DFT results

When H_i-V_Te in cadmium(II) telluride (CdTe) is calculated with HSE06, the charge-state transition level (3+/+) referenced to the VBM is 0.07 eV, the charge-state transition level (3+/+) under the CBM is 1.44 eV, the charge-state transition level (+/-) referenced to the VBM is 1.48 eV and the charge-state transition level (+/-) under the CBM is 0.04 eV.

When the V_O defect in AsPO4 (No. 11) (crystallographic site 4f, (x, y, z) = (0.2, 0.56, 0.23)) is calculated with HSE06 (remark: further charges may be stable; By its imaginary polar vibration the perfect crystal would distort at 0 K, and these numbers are for the undistorted form), the charge-state transition level (2+/0) referenced to the VBM is 3.19 eV and the charge-state transition level (2+/0) under the CBM is 2.94 eV.

When the N_Se defect in HgMg3Se4 (No. 215) is calculated with HSE06, the charge-state transition level (+/-) referenced to the VBM is 0.73 eV and the charge-state transition level (+/-) under the CBM is 1.60 eV.

We ran HSE06 on H_i-H_i in cubic yttrium sesquioxide and found that its charge-state transition level (2+/0) referenced to the VBM is 3.16 eV, its charge-state transition level (2+/0) under the CBM is 2.50 eV, its charge-state transition level (0/2-) referenced to the VBM is 3.85 eV and its charge-state transition level (0/2-) under the CBM is 1.80 eV.

We ran r²SCAN with HSE06 band edges on the La_Ca defect in Zn2CaAs2 (No. 164) and found that its charge-state transition level (+/0) referenced to the VBM is 1.27 eV and its charge-state transition level (+/0) under the CBM is 0.01 eV.

When N on O's site in karrooite (MgTi2O5) (Cmcm) (site 8f at 0 0.31 0.06) is calculated with r²SCAN with HSE06 band edges, the charge-state transition level (3+/2+) referenced to the VBM is 1.70 eV and the charge-state transition level (3+/2+) under the CBM is 2.78 eV.

We ran r²SCAN with HSE06 band edges on the Si_Al defect in AlGaP2 (No. 122) and found that its charge-state transition level (+/0) referenced to the VBM is 2.24 eV and its charge-state transition level (+/0) under the CBM is 0.05 eV.

Experiment gives GaAs (phase not stated) a defect level above the valence band of 30.7 meV (for Zn, 5 K, acceptor, free-to-bound photoluminescence). Experiment gives GaAs (zincblende, F-43m) a defect level above the valence band of 0.0307 eV (for Zn, acceptor). We ran r²SCAN with HSE06 band edges on Zn on Ga's site in wurtzite GaAs (P63mc) and found that its charge-state transition level (0/-) referenced to the VBM is 0.04 eV and its charge-state transition level (0/-) under the CBM is 1.31 eV.